{"compound": "Ru3B", "space_group": "Cmcm", "method": "DFT-r2SCAN", "field gradient Vzz (B) [×10²¹ V/m²]": -0.33, "field gradient's asymmetry (B)": 0.62, "quadrupole coupling size (B) [MHz]": 0.320, "highest NQR line (B) [MHz]": 0.170}
{"compound": "Y₂HfZn₆", "space_group": "P6/mmm, No. 191", "method": "DFT-r2SCAN", "field gradient Vzz (Y) [×10²¹ V/m²]": -3.20, "field gradient's asymmetry (Y)": 0.00, "field gradient Vzz (Hf) [×10²¹ V/m²]": -19.4, "field gradient's asymmetry (Hf)": 0.00, "quadrupole coupling size (Hf) [MHz]": 1585, "highest NQR line (Hf) [MHz]": 340}
{"compound": "TaW", "space_group": "P4/nmm", "method": "DFT-r2SCAN", "interband ε2 (3 eV)": 18, "interband ε2 (5 eV)": 18}
{"compound": "corundum-type Mg₄Ta₂O₉", "space_group": "P3̄c1, No. 165", "method": "DFT-r2SCAN", "percent change of axes for 1 percent of volume (a)": 0.31, "percent change of axes for 1 percent of volume (c)": 0.37}